First-principles data

With r2SCAN, we obtain for Co5FeIn4 (space group P4/mmm, No. 123) an E_above_hull of 173 meV/atom, a cohesive energy per atom of 3.67 eV per atom, a density of states at the Fermi level of 0.42 per eV per atom, a bare Sommerfeld coefficient of 10.0 mJ/(mol K²) and a ρ_calc of 9.38 g/cm3.